compound & symmetry & functional & worst-axis ρ_0λ [×10⁻¹⁶ Ω m²] \\
\hline
SrPt2InSn & P21/m & r2SCAN & 42.4 \\